Formula  Symmetry  System  Functional  Remark  Result
amorphous Sc2O3  -  interstitial O, mean over sites  HSE  this method failed its lab check; a learned potential made the glass  transition level ε(2−/0) measured from the VBM 1.90 eV; transition level ε(2−/0) measured down from the CBM 3.59 eV
InGa3N4  Cm  N on Ga's site, site 2a at 0.5 0 0.5  r2SCAN with HSE06 band edges  further charges may be stable  transition level ε(+/2+) measured from the VBM 0.77 eV; transition level ε(+/2+) measured down from the CBM 1.42 eV; transition level ε(0/+) measured from the VBM 1.50 eV; transition level ε(0/+) measured down from the CBM 0.69 eV
beta-Si3N4  -  V_N center, Wyckoff position 2c at (1/3, 2/3, 0.25)  HSE  further charges may be stable  transition level ε(0/+) measured from the VBM 2.85 eV; transition level ε(0/+) measured down from the CBM 2.92 eV; transition level ε(2−/−) measured from the VBM 5.31 eV; transition level ε(2−/−) measured down from the CBM 0.46 eV; transition level ε(3−/2−) measured from the VBM 5.39 eV; transition level ε(3−/2−) measured down from the CBM 0.37 eV
hafnon (HfSiO4)  -  H_i-V_Hf pair  PBE0  v_Hf–H_i(-5) may not be converged  transition level ε(5−/3−) measured from the VBM 7.17 eV
lisiguangite (PtCuBiS3)  -  N_S center, 4a position with (x, y, z) = (0.24, 0.13, 0.91)  DD-RSH-CAM  further charges may be stable  transition level ε(−/+) measured from the VBM 0.09 eV; transition level ε(−/+) measured down from the CBM 1.25 eV
Mg2GeS4  Pnma  Ge on S's site, site 8d at 0.17 0.52 0.25  DD-RSH-CAM  further charges may be stable  transition level ε(0/+) measured from the VBM 2.34 eV; transition level ε(0/+) measured down from the CBM 1.92 eV; transition level ε(−/0) measured from the VBM 2.93 eV; transition level ε(−/0) measured down from the CBM 1.33 eV; transition level ε(2−/−) measured from the VBM 3.79 eV; transition level ε(2−/−) measured down from the CBM 0.47 eV
CdSbS2Cl  Pnma, No. 62  Sn_Sb center  DD-RSH-CAM  further charges may be stable  transition level ε(−/+) measured from the VBM 1.05 eV; transition level ε(−/+) measured down from the CBM 1.60 eV
In2Ti2O7  C2/m  interstitial Ti  HSE  -  transition level ε(3+/4+) measured from the VBM 2.64 eV; transition level ε(3+/4+) measured down from the CBM 2.22 eV; transition level ε(0/+) measured from the VBM 4.28 eV; transition level ε(0/+) measured down from the CBM 0.58 eV
SbSe2  C2/m  Sb vacancy  r2SCAN+rVV10 with HSE06 band edges  -  transition level ε(3−/+) measured from the VBM 0.54 eV; transition level ε(3−/+) measured down from the CBM 0.67 eV
calcium aluminum oxide Ca3Al2O6  I4/mmm, No. 139  La_Ca center, Wyckoff 4e, x = 0, y = 0, z = 0.18  HSE  -  transition level ε(0/+) measured from the VBM 3.60 eV; transition level ε(0/+) measured down from the CBM 0.60 eV; transition level ε(−/0) measured from the VBM 3.96 eV; transition level ε(−/0) measured down from the CBM 0.24 eV
rock-salt RbH  Fm-3m  Sr on Rb's site  HSE  -  transition level ε(0/+) measured from the VBM 3.77 eV; transition level ε(0/+) measured down from the CBM 0.13 eV
Rb2GeS3  C2/m, No. 12  S_Ge center  r2SCAN+rVV10 with HSE06 band edges  -  transition level ε(+/2+) measured from the VBM 0.07 eV; transition level ε(+/2+) measured down from the CBM 3.32 eV; transition level ε(0/+) measured from the VBM 0.50 eV; transition level ε(0/+) measured down from the CBM 2.89 eV; transition level ε(−/0) measured from the VBM 2.15 eV; transition level ε(−/0) measured down from the CBM 1.24 eV